compound	space group	case	theory	remark	result
La3GaO6(010)	Cmc2_1, orthorhombic	2 O termination above O, from the bulk band edges	r²SCAN	-	E_vac − E_VBM 5.69 eV
W2IrRu	P4/mmm	-	GGA-PBEsol	-	softest optical mode frequency at q = 0 (negative if unstable) 110.2 cm^-1; ab-plane electron-phonon resistivity at 300 K 9.695 μΩ·cm; phonon contribution to the c-axis resistivity at 300 K 15.70 μΩ·cm; electron-phonon coupling parameter 0.572; electronic MFP λe (T = 300 K) 6.608 nm
Rb3MnBr7	P4/mbm, tetragonal	-	r2SCAN with spin–orbit coupling	-	magnetocrystalline anisotropy energy per unit volume -0.086 MJ/m³; magnetic anisotropy energy (MAE) -0.20 meV per magnetic atom; magnetic polarization J (spin only) 0.10 T
Ca2TaWO6	P2_1/c, monoclinic	-	r2SCAN+U	-	root-mean-square displacement of Ca along one axis at 298 K 0.083 angstrom; root-mean-square displacement of Ta along one axis at 298 K 0.054 angstrom; root-mean-square displacement of W along one axis at 298 K 0.052 angstrom; root-mean-square displacement of O along one axis at 298 K 0.082 angstrom
Lu(SeO3)F	P2_1/m, monoclinic	-	r²SCAN	-	atomic volume 16.0 A^3/atom
VIr3/SiGe (110) contact	-	-	r2SCAN with HSE06 band edges	this method failed its lab check	electron injection barrier 0.80 eV; hole injection barrier 0.24 eV
AgHgPuO5	C2/c, monoclinic	-	r²SCAN	-	electron occupation of the 5f subshell per plutonium atom 4.8; centre of gravity of the occupied Pu 5f states with respect to the top of the valence band -2.29 eV; electron occupation of the 2p subshell per oxygen atom 4.6; centre of gravity of the occupied O 2p states with respect to the top of the valence band -3.00 eV
RbSbSeO6	P312, trigonal	-	r2SCAN shifted to the HSE06 gap	-	absorption threshold for vertical transitions at α = 1 μm⁻¹ 4.90 eV; calculated absorption onset relative to the band gap 0.53 eV; absorption threshold for vertical transitions at α = 10 μm⁻¹ 5.30 eV; direct-transition absorption coefficient α(589 nm) 0.00 per μm; ideal PCE at 0.5 μm absorber thickness (direct transitions only) 0.0 %
ZrNbSi(001)	I4/mmm, tetragonal	-	r²SCAN	-	WF 3.00 eV
CsNpF6	R-3	-	HSE	-	calculated electronic band gap 3.50 eV
SrBi5	Cmmm, orthorhombic	-	r2SCAN+rVV10	-	average net Bader charge per Sr atom 1.33 e; average net Bader charge per Bi atom -0.27 e
α-GaN	-	B-on-Ga substitution complexed with Be at an interstitial site	HSE	-	E(0/+2) - E_VBM 2.87 eV; E_CBM - E(0/+2) 0.32 eV
CuRu2O6	C2, monoclinic	-	r2SCAN+U	-	Cu 3d partial density of states at the Fermi level per eV per Cu atom 0.099; Ru 4d partial density of states at the Fermi level per eV per Ru atom 0.28; O 2p partial density of states at the Fermi level per eV per O atom 0.13
SrHN	Cmcm, orthorhombic	-	r²SCAN	-	atomic volume 15.0 A^3/atom
alpha-Al2O3	-	Mg-on-Al substitution complexed with a N-on-O substitution	HSE	Mg_Al–N_O(+4) can rearrange into a lower defect; Mg_Al–N_O(+4) may not be converged; shallow levels aren't counted	most positive stable charge state 4 e
AlNbO4	F-43m, cubic	-	GGA-PBEsol	-	VRH Poisson's ratio 0.401; longitudinal sound velocity vl (polycrystalline) 7.585 km/s; speed of sound (shear waves, polycrystal) 3.090 km/s; ΘD (elastic) 362.7 K